First-principles data

At the r²SCAN level, CsCl-type RhIn (Pm-3m) shows a magnetic moment of 0.00 μB/formula unit.
At the GGA-PBEsol level, Co2Ni (P-3m1) shows a total spin moment of 3.90 μB/formula unit.
According to GGA-PBE, NiFe2Ru (P4/mmm, tetragonal) (remark: another spin order may be lower) has a total spin moment of 6.78 μB/formula unit.
At the GGA-PBEsol level, Co5Cr (P4/mmm, tetragonal) (remark: another spin order may be lower) shows a net magnetic moment per formula unit of 6.52 μB.
According to r²SCAN+rVV10, NiSe6I2 (P-1, triclinic) has a magnetic moment of 0.00 μB per formula unit.
According to r²SCAN, IrGdSi (P213, cubic) (remark: the magnetic order is undecided) has a net moment per formula unit of 0.00 μB.
According to BEEF-vdW, VRb2Cl3F (Immm, orthorhombic) (remark: not the ground state) has a total spin moment of 3.00 μB/formula unit.
According to RPBE, TiCo (Pm-3m) (remark: doubtful) has a magnetic moment of 0.88 μB/formula unit.
At the r²SCAN+rVV10 level, VZnO3F (Pmn21, orthorhombic) shows a net moment of 0.00 μB/formula unit.
At the r²SCAN+rVV10 level, GaAsO4 (C2221, orthorhombic) shows a total spin moment per formula unit of 0.00 μB.
At the r²SCAN level, WRb2O4 (C2/m, monoclinic) shows a net moment of 0.00 μB/formula unit.
At the AM05+U level, BiTiLa2O6 (P4/mmm, tetragonal) (remark: another spin order may be lower) shows a magnetic moment of 0.70 μB per formula unit.